Mn2Co5Pt in P4mm | DFT (LDA) | net magnetization: 1.78 μB/atom
CsRb2Mn3Cl9 in R-3m | r2SCAN+U+rVV10 | net magnetization: 0.00 μB/atom
BaSrNi2O6 in P-6m2 | DFT (r2SCAN) | net magnetization: 0.00 μB/atom
UFe5Si3 in P4/mmm | WC (remark: doubtful) | net magnetization: 0.28 μB/atom
FeCu2Ga in P4/mmm | hybrid DFT (HSE06) | net magnetization: 0.70 μB/atom
Cs2Pb2Po(CO3)F2 in P-6m2 | DFT (r2SCAN) | net magnetization: 0.00 μB/atom
Mn5Si3-type Zr5Si3 in P63/mcm | DFT (r2SCAN) | net magnetization: 0.00 μB/atom
Ta9Fe21Al10 in P4/nmm | DFT (r2SCAN) (remark: the magnetic order is undecided) | net magnetization: 0.20 μB/atom
CaBi2Ta2O9 in Cmc21 | r2SCAN+rVV10 | net magnetization: 0.00 μB/atom
PtIrNi in P3m1 | DFT (r2SCAN) | net magnetization: 0.58 μB/atom
K4NiO4 in C2/m, FM | MS0 | net magnetization: 0.22 μB/atom
Sr2CoZnO2Se2 in P3m1 | DFT (PBEsol) | net magnetization: 0.37 μB/atom
BaPtAs2 in Cmcm | r2SCAN+rVV10 | net magnetization: 0.00 μB/atom
GaMo3N5 in Cm | DFT (r2SCAN) (remark: the magnetic order is undecided) | net magnetization: 0.06 μB/atom
YRhGa in Pnma | DFT (r2SCAN) | net magnetization: 0.00 μB/atom
FeCoSi in P3m1, +2% equibiaxial strain in (11-20) | DFT (PBEsol) | net magnetization: 0.96 μB/atom